DFT results

formula  space group  system  theory  defect formation energy for a midgap Fermi level, minimized over the allowed atomic chemical potentials [eV]
TlB3O5  C2/c  N on O's site  the study of a defect (r2SCAN, against HSE06's band edges)  1.77